PBEsol run on Ca3AsIBr2 in P4/mmm finished: unit cell volume (7 atoms) = 211.5 Å³, volume per atom = 30.22 Å³
PBEsol run on BaNa2SiSe4 in I-42m finished: cell volume (16 atoms) = 439.8 Å³
r2SCAN run on Al2CoNb in I-4m2 finished: conventional cell volume (Z = 2) = 114.5 Å³
PET-OMat-S (machine-learned potential) run on Sb2FeAlO6 in C2/m finished: unit cell volume (Z = 2) = 241.4 Å³
r2SCAN+rVV10 run on Cs2SrF4 in Pbam finished: cell volume = 324.8 Å³, number of formula units Z = 2, volume per atom = 23.20 Å³
PBE run on GaCsSe3 in P2_1/c finished: cell volume V (Z = 4) = 716.6 Å³
r2SCAN run on Ga2BeS4 in I-4 finished: unit cell volume = 268.7 Å³, number of formula units Z = 2
HSE06+D3 run on W2Se3S in P-6m2 finished: unit cell volume = 220.3 Å³, number of formula units Z = 2
r2SCAN run on TiAlCsO4 in Pna2_1 finished: cell volume (28 atoms) = 513.2 Å³
OFR2 run on CuCoWTi in Pmmm finished: cell volume V = 52.08 Å³, number of atoms in the cell = 4
PBEsol run on CuIrRuNb in Pmmm finished: unit-cell volume = 55.79 Å³, number of formula units Z = 1
r2SCAN run on PbSnCd2As2Sb2 in P1 finished: cell volume = 259.1 Å³, number of atoms in the cell = 8, volume per atom = 32.38 Å³
SevenNet-0 (machine-learned potential) run on PtLaSbO6 in P-31c finished: unit cell volume (Z = 2) = 258.2 Å³, volume per atom = 14.34 Å³
PET-OMat-S (machine-learned potential) run on SnGeSiN4 in Pm finished: volume of the unit cell (14 atoms) = 186.2 Å³
r2SCAN run on strontium digallide in P6/mmm finished: unit cell volume = 76.97 Å³, number of atoms in the cell = 3
r2SCAN+rVV10 run on ZnMgO2 in Cmmm finished: conventional cell volume = 195.8 Å³, number of formula units Z = 4
r2SCAN-L run on rock-salt NaBr in Fm-3m finished: volume of the conventional unit cell = 206.5 Å³, number of atoms in the cell = 8, volume per atom = 25.81 Å³
r2SCAN run on HgMnSeTe in Cm finished: conventional cell volume (16 atoms) = 483.9 Å³
rev-vdW-DF2 run on Ge4SSe2Te in Pm finished: cell volume V = 193.0 Å³, number of formula units Z = 1
PBEsol run on Na2TlScCl6 in P4/mmm finished: cell volume (Z = 1) = 315.8 Å³
r2SCAN+rVV10 run on Cd2AsCl2 in C2/m finished: unit cell volume = 510.6 Å³, number of atoms in the cell = 20
r2SCAN run on AgPd4Sc in C2/m finished: unit cell volume = 190.6 Å³, number of atoms in the cell = 12
MACE-MPA-0 (machine-learned potential) run on TiSc2SrO6 in P4/mmm finished: cell volume V (Z = 1) = 129.2 Å³
PBE+D3(BJ) run on cubic indium phosphide in F-43m finished: volume of the unit cell (Z = 4) = 205.2 Å³
PBEsol run on CoGe in Pm-3m finished: unit cell volume (Z = 1) = 23.95 Å³
PBE run on InAuPd2 in Fm-3m finished: unit cell volume (16 atoms) = 275.0 Å³, volume per atom = 17.19 Å³
EAM (force field) run on dhcp Co in P63/mmc finished: conventional cell volume (4 atoms) = 44.60 Å³
PBEsol run on AlAsS4 in I-4 finished: cell volume V (Z = 2) = 279.9 Å³, volume per atom = 23.32 Å³
r2SCAN run on AuTa in P4/mmm finished: unit cell volume (2 atoms) = 34.61 Å³
r2SCAN run on GaIrRhTa in I-4m2 finished: unit-cell volume (8 atoms) = 118.6 Å³
r2SCAN+rVV10 run on In2La5K2Te6 in P-3m1 finished: unit cell volume = 529.4 Å³, number of atoms in the cell = 15
SevenNet-0 (machine-learned potential) run on Nb2LiKO6 in R3 finished: volume of the conventional unit cell (hexagonal axes) = 394.6 Å³, number of formula units Z = 3